{"compound": "Mo2O3", "space_group": "R-3c", "method": "HSE06", "cell volume (hexagonal axes) [Å³]": 321.9, "number of formula units Z": 6, "volume per atom [Å³]": 10.73}
{"compound": "ThCr2Si2-type TlCo2S2", "method": "r2SCAN", "conventional cell volume [Å³]": 188.3, "number of atoms in the cell": 10}
{"compound": "ScInN2", "space_group": "P-4m2", "method": "PET-OMAD-S (machine-learned potential)", "cell volume [Å³]": 59.36, "number of formula units Z": 1}
{"compound": "CsRb2YF6", "space_group": "R3", "method": "r2SCAN", "cell volume (hexagonal axes) [Å³]": 653.4, "number of formula units Z": 3, "volume per atom [Å³]": 21.78}
{"compound": "PbHgS2", "space_group": "P3m1", "method": "r2SCAN", "unit cell volume [Å³]": 107.7, "number of formula units Z": 1}
{"compound": "BaSrRu2O6", "space_group": "Amm2", "method": "MACE-MPA-0 (machine-learned potential)", "volume of the unit cell (20 atoms) [Å³]": 263.8, "volume per atom [Å³]": 13.19}
{"compound": "Cs3ReO5", "space_group": "Cmcm", "method": "r2SCAN", "conventional cell volume (Z = 4) [Å³]": 779.8, "volume per atom [Å³]": 21.66}
{"compound": "ScZrTi2Sb2", "space_group": "I4mm", "method": "LDA", "conventional cell volume [Å³]": 234.9, "number of formula units Z": 2}